Computed values

According to MACE-MPA-0 (machine-learned potential), orthorhombic Ba₂Zn₃S₅ (barium zinc sulfide) (Cmmm, orthorhombic) has a unit cell volume (20 atoms) of 517.2 Å³. According to r²SCAN, trigonal intermetallic CaMg₅Bi₄ (P-3m1, trigonal) has a unit cell volume (Z = 1) of 289.3 Å³ and a volume per atom of 28.93 Å³. According to GGA-PBEsol, trigonal ScAlN₂ (scandium aluminum nitride) (P-3m1, trigonal) has a unit cell volume (12 atoms) of 117.1 Å³. According to r2SCAN+rVV10, rhombohedral intermetallic SrCaIrAl (R3m, rhombohedral) has a unit cell volume (hexagonal axes, 12 atoms) of 364.2 Å³.